{"compound": "monoclinic thallium tin sulfide Tl2SnS3", "space_group": "C2/m", "method": "GGA-PBE", "computed least direct gap [eV]": 0.91, "measured": "band gap 1.44 eV (monoclinic)"}
{"compound": "monoclinic zinc chromium oxide Zn2Cr2O7", "space_group": "C2/c", "method": "r2SCAN+U", "vibrational free energy (50 K) [meV/atom]": 67, "vibrational free energy (100 K) [meV/atom]": 65, "vibrational free energy (200 K) [meV/atom]": 54, "vibrational free energy (298 K) [meV/atom]": 35, "vibrational free energy (600 K) [meV/atom]": -58, "vibrational free energy (1000 K) [meV/atom]": -235}
{"compound": "trigonal Al2Mg2Se3Te2", "space_group": "P-3m1", "system": "2D sheet, N = 2 layers", "method": "PBEsol+D3(BJ)", "hole mass (harmonic mean over directions) [m_e]": 0.507}
{"compound": "monoclinic C5H4Br2S4", "space_group": "P2_1/c", "method": "HSE06", "computed band gap [eV]": 3.1}
{"compound": "orthorhombic lithium actinium neptunium nitride LiAcNp2N4", "space_group": "Cmcm", "method": "r²SCAN", "mean Bader basin volume (Li) [Å³]": 2.8, "mean Bader basin volume (Ac) [Å³]": 22.4, "mean Bader basin volume (Np) [Å³]": 17.2, "mean Bader basin volume (N) [Å³]": 14.9}
{"compound": "hexagonal bismuth platinum oxide BiPt3O8", "space_group": "P6_3mc", "method": "r²SCAN", "vibrational free energy (50 K) [meV/atom]": 70, "vibrational free energy (100 K) [meV/atom]": 68, "vibrational free energy (200 K) [meV/atom]": 59, "vibrational free energy (298 K) [meV/atom]": 43, "vibrational free energy (600 K) [meV/atom]": -42, "vibrational free energy (1000 K) [meV/atom]": -209}
{"compound": "CuNi3S8", "space_group": "R-3", "method": "r²SCAN", "shear modulus [GPa]": 62.3, "Young's modulus [GPa]": 153, "Poisson ratio": 0.22, "density [g/cm³]": 4.44, "hydrostatic bulk modulus [GPa]": 92.2, "universal anisotropy index": 0.01}
{"compound": "monoclinic erbium rhodium germanide Er2Rh3Ge5", "space_group": "C2/c", "method": "r²SCAN", "electrons per atom (filled shells, Er 5d)": 2.1, "band centre from the Fermi level (filled shells, Er 5d) [eV]": -3.06, "electrons per atom (filled shells, Rh 4d)": 8.4, "band centre from the Fermi level (filled shells, Rh 4d) [eV]": -3.29, "electrons per atom (filled shells, Ge 4s)": 1.3, "band centre from the Fermi level (filled shells, Ge 4s) [eV]": -9.37}
{"compound": "trigonal As2Ge2Te5", "space_group": "P-3m1", "system": "ε_[11-20] = -2.25%, uniaxial", "method": "LDA", "remark": "without LO-TO splitting", "highest zone-center phonon frequency [cm⁻¹]": 199}
{"compound": "Ba2MgSnS5", "space_group": "Cmc21", "method": "r2SCAN+rVV10 and r2SCAN", "electron Frohlich coupling": 1.22, "electron polaron binding [meV]": 36, "electron polaron mass [m_e]": 0.35, "hole Frohlich coupling": 3.15, "hole polaron binding [meV]": 96}
{"compound": "Ba2MgCu3As4", "space_group": "P-4m2", "method": "r²SCAN", "wavelength (dip in reflectance) [nm]": 670, "reflectance (dip in reflectance) [%]": 29}
{"compound": "orthorhombic Ti-In compound Ti5In(010)", "space_group": "Amm2", "system": "film thickness 7.3 Å", "method": "LDA", "remark": "doubtful: it includes the strain energy of another functional's geometry", "surface energy [J/m²]": 1.9}
{"compound": "Cr3Si-type Nb3Rh", "method": "r²SCAN", "resistivity at 300 K of a square wire 8 nm wide in r2SCAN [μΩ cm]": 45.2}
{"compound": "rhombohedral gallium sulfide GaS", "space_group": "R-3m", "system": "holes", "method": "PBEsol on HSE06 bands", "conductivity mass at 300 K (a) [m_e]": 2.4, "conductivity mass at 300 K (c) [m_e]": 0.21}
{"compound": "FeNb3(PO4)6", "space_group": "R3", "method": "HSE06", "computed least direct gap [eV]": 4.45}
{"compound": "Ba(BF4)2", "space_group": "C2/m", "system": "K on Ba's site", "method": "HSE06", "remark": "further charges may be stable", "transition level above valence band (0/-1) [eV]": 0.86, "transition level below conduction band (0/-1) [eV]": 9.77}